Computed values

PBEsol gives Ac2NOCl [I-4m2] a largest normal-mode wavenumber at the simulation cell's Brillouin-zone center of 575.3 cm^-1.

PET-OMAD-S (machine-learned potential) gives Sb2WO6 [C2/m] a largest normal-mode wavenumber at the simulation cell's Brillouin-zone center of 916.0 cm^-1.